crystal; symmetry; method; volume of the unit cell (Z = 4) [Å³]
Al2Sr3N4; Pnna; r²SCAN; 563.8